DFT results

According to r2SCAN+rVV10, the GaSb (110)/PbS (100) interface has an interface separation energy of 0.480 J m⁻² and a shortest distance across the interface of 2.40 Å. According to r2SCAN+rVV10, the Co (0001)–SiO2 (0001) (quartz type) interface (remark: this method failed a lab check: a work of adhesion's change between two substrates) has a work of interfacial separation per unit area of 0.32 J m⁻², an effective work of adhesion min(W_sep, 2γ_metal) of 0.32 J m⁻² and a Young–Dupré contact angle of 151 °. In the lab, Co on SiO2 shows a work of adhesion of 0.901 J/m² (1803 K, liquid metal, in Ar, sessile drop). According to r2SCAN+rVV10, the TaRu (101)/Ag2GeO3 (011) interface (remark: this method failed a lab check: work of separation) has an interface separation energy of 3.30 J m⁻². At the r2SCAN+rVV10 level, the AgGaS2 (110)/KHoS2 (10-11) interface shows an interface separation energy of 0.62 J m⁻², a shortest distance across the interface of 2.27 Å and an interface dipole potential of 1.91 eV. According to r2SCAN+rVV10, the MgIn2S4 (100)/LiBr (100) interface has an interface separation energy of 0.245 J m⁻², a shortest distance across the interface of 2.53 Å and an interface dipole potential of 0.0602 eV. At the r2SCAN+rVV10 level, the MoO3 (100)/Mg2Si (110) interface, lattice match 2 shows an interface separation energy of 1.83 J m⁻², a shortest distance across the interface of 1.73 Å and an interface dipole potential of 2.46 eV. At the r2SCAN+rVV10 level, the tetragonal MoO2 (001)/rhombohedral InSe (0001) interface (remark: this method failed a lab check: work of separation) shows an interface separation energy of 0.688 J m⁻². At the r2SCAN+rVV10 level, the ThTe (110)/Cu (111) interface shows an interface separation energy of 2.27 J m⁻², a shortest distance across the interface of 2.68 Å and a contact potential difference V_CPD of -2.28 eV. At the r2SCAN+rVV10 level, Fm-3m Xe(100) on I23 Bi12SiO20(100) shows an interface separation energy of 0.165 J m⁻², a shortest distance across the interface of 3.45 Å and an interface dipole potential of -0.171 eV. At the r2SCAN+rVV10 level, the GaAs (110)/CdSnP2 (110) interface shows an interface separation energy of 1.66 J m⁻², a shortest distance across the interface of 2.34 Å and an interface dipole potential of -0.00760 eV. According to r2SCAN+rVV10, Pnma YAlO3(001) on Pnma GdGaO3(001), fit 3 has an interface separation energy of 3.90 J m⁻², a shortest distance across the interface of 1.90 Å and an interface dipole potential of -0.179 eV. According to r2SCAN+rVV10, P-31m Ta2N(11-2-1) on P42/mnm RuO2(101) has an interface separation energy of 4.40 J m⁻², a shortest distance across the interface of 1.89 Å and a contact potential difference V_CPD of -1.09 eV.